Task: estimate the MACE-MPA-0 (machine-learned potential) result for tetragonal BaCoSi (space group P4/nmm, No. 129).
Answer: unit-cell volume (6 atoms) 164.6 Å³

Q: What does r2SCAN+U give for trigonal AcCoRuO6 (space group P312, No. 149)?
A: The unit-cell volume (9 atoms) is 117.8 Å³ and the volume per atom is 13.09 Å³.

Q: What does PBE give for orthorhombic EuGd2O4 (space group Cmcm, No. 63)?
A: The unit-cell volume (Z = 4) is 431.2 Å³.

Q: What does SevenNet-0+D3(BJ) (machine-learned potential) give for triclinic HgGaCl4 (space group P-1, No. 2)?
A: The unit-cell volume is 329.9 Å³ and the number of formula units Z is 2.